We ran GAM on Al₂MgSe₄ (I4̄2m, #121) and found that its cell volume V (Z = 2) is 373.5 Å³. When Tc₄K₃O₁₂ (Im3̄m, #229) is calculated with r2SCAN+rVV10, the cell volume V is 450.7 Å³ and the number of formula units Z is 2.